Computed values

When In0.8Ga0.2P (alloy, F-43m) is measured, the band gap is 1.54 eV (single crystal, 300 K, direct, absorption). ordered In$_{0.8}$Ga$_{0.2}$P [I$\bar{4}$] was studied in r²SCAN+D3(BJ)-ATM, where its calculated band gap equals 1.24 eV.